Calculated properties

Ag2CaSiS4 in I222, #23; r²SCAN + spin-orbit coupling; energy separation of the spin-split valence bands 0.00 meV; conduction-band spin splitting 0.00 meV